We ran r2SCAN+U on VWO5 (space group P4/n) and found that its volume of the conventional unit cell is 191.4 Å³ and its number of atoms in the cell is 14. We ran DFT (r2SCAN) on BaGa2Te4 (space group Cccm) and found that its unit cell volume is 1009 Å³ and its number of atoms in the cell is 28.